When As1 Co1 Fe1 (F4̄3m) is calculated with DFT (PBEsol), the min. optical phonon freq. at Γ (imag. as negative) is 239.3 cm-1. We ran DFT (PBEsol) on Ba1 In1 Ni1 (P6̄m2) and found that its min. optical phonon freq. at Γ (imag. as negative) is 67.74 cm-1. We ran DFT (PBEsol) on C1 Hf2 Sn1 (R3m) and found that its min. optical phonon freq. at Γ (imag. as negative) is 80.10 cm-1. When a freestanding sheet of Nb1 S2 (uniaxially strained in-plane by +2%, normal to a shortest lattice vector) is calculated with DFT (PBEsol), the min. optical phonon freq. at Γ (imag. as negative) is 226.2 cm-1. We ran DFT (PBEsol) on 3R-CuInO₂ ([112̄0]–[11̄00] shear strain: +1.2%) and found that its min. optical phonon freq. at Γ (imag. as negative) is 125.2 cm-1. When Pd2 Ta3 (I4/mmm) ((001) biaxial strain, ε = +2%) is calculated with SevenNet-0 (machine-learned potential), the min. optical phonon freq. at Γ (imag. as negative) is 75.52 cm-1. We ran DFT (PBEsol) on Mg3Y (Pm-3m) and found that its min. optical phonon freq. at Γ (imag. as negative) is 160.2 cm-1. When high-temperature hexagonal BaAl₂O₄ ([11̄00] axis strained uniaxially by +1.5%) is calculated with HSE06 hybrid DFT, the min. optical phonon freq. at Γ (imag. as negative) is 30.28 cm-1. When ZrFeIrIn (F-43m) (on the lattice of TiFeIrIn) is calculated with SOGGA, the min. optical phonon freq. at Γ (imag. as negative) is 210.5 cm-1. We ran DFT (PBEsol) on Ba1 Cd1 O1 Po1 (P6₃mc) and found that its min. optical phonon freq. at Γ (imag. as negative) is 29.28 cm-1. When Nb1 Ni1 Ru1 W1 (Pmmm) is calculated with PET-OMat-S (machine-learned potential), the min. optical phonon freq. at Γ (imag. as negative) is 96.59 cm-1. We ran r2SCAN meta-GGA on Ag1 Ga1 Zr2 (P4/mmm) and found that its min. optical phonon freq. at Γ (imag. as negative) is 104.1 cm-1. We ran PET-OMAD-S (machine-learned potential) on TiTaRu4Al2 (P4/mmm) and found that its min. optical phonon freq. at Γ (imag. as negative) is 142.8 cm-1. When Cu1 Lu1 Mg1 P2 (P3m1) is calculated with r2SCAN meta-GGA, the min. optical phonon freq. at Γ (imag. as negative) is 87.56 cm-1, the lattice thermal conductivity (κxx + κyy + κzz)/3 at room temperature is 2.339 W/(m·K), the basal-plane (⊥ c) lattice thermal conductivity at room temperature is 2.932 W/(m·K), the c-axis lattice thermal conductivity at room temperature is 1.154 W/(m·K) and the direction-averaged lattice contribution to the thermal conductivity at room temperature with every element isotopically pure is 2.353 W/(m·K). When Co1 Ge1 (Pnma) ((010) biaxial strain, ε = -2%) is calculated with DFT (PBEsol), the min. optical phonon freq. at Γ (imag. as negative) is 107.7 cm-1. We ran PET-OMAD-S (machine-learned potential) on C3 Si5 (R3m) and found that its min. optical phonon freq. at Γ (imag. as negative) is 104.7 cm-1. When Mg1 O3 Zr1 (R32) is calculated with r2SCAN meta-GGA, the min. optical phonon freq. at Γ (imag. as negative) is 198.3 cm-1, the lattice thermal conductivity (κxx + κyy + κzz)/3 at room temperature is 9.715 W/(m·K), the basal-plane (⊥ c) lattice thermal conductivity at room temperature is 8.858 W/(m·K), the c-axis lattice thermal conductivity at room temperature is 11.43 W/(m·K) and the direction-averaged lattice contribution to the thermal conductivity at room temperature with every element isotopically pure is 9.820 W/(m·K). We ran HSE06 hybrid DFT on Ca1 F6 Mn1 (R3̄m) (same cell size and shape as SrMnF₆) and found that its min. optical phonon freq. at Γ (imag. as negative) is -106.8 cm-1. When Cr5 Ta1 (Cmmm) is calculated with PET-OMat-S (machine-learned potential), the min. optical phonon freq. at Γ (imag. as negative) is 139.0 cm-1. We ran DFT (PBEsol) on Cu1 Ni1 Sn4 (P4/mmm) ([110]–[001] shear strain: +1.2%) and found that its min. optical phonon freq. at Γ (imag. as negative) is 61.15 cm-1. When Mg1 Ru2 Ta1 (Fm3̄m) is calculated with SG4, the min. optical phonon freq. at Γ (imag. as negative) is 155.3 cm-1. When Co1 Ga1 Mg1 (I4mm) is calculated with HISS (remark: doubtful), the min. optical phonon freq. at Γ (imag. as negative) is 176.6 cm-1. When Cu2 O2 Sr1 (I4₁/amd) (same cell size and shape as BaCu₂O₂) is calculated with DFT (PBEsol), the min. optical phonon freq. at Γ (imag. as negative) is -33.35 cm-1, the one-third of the trace of the high-frequency dielectric tensor is 5.794 and the static refractive index n(0) averaged over directions is 2.407. We ran DFT (PBEsol) on La4CuGa (P4/mmm) and found that its min. optical phonon freq. at Γ (imag. as negative) is 35.53 cm-1.